[r²SCAN+U+rVV10] Fr2CuMnCl6 (I4/mmm): distance to the convex hull = 17 meV/atom, density ρ = 4.88 g/cm3, heat of formation with spin-orbit effects included = -1.653 eV/atom